r2SCAN meta-GGA run on NbTa3As2P2 (Cm) finished: conventional cell volume = 265.4 Å³, number of formula units Z = 2, volume per atom = 16.59 Å³
GGA-PBEsol run on AuScGe (F-43m) finished: conventional cell volume = 237.8 Å³, number of atoms in the cell = 12, volume per atom = 19.82 Å³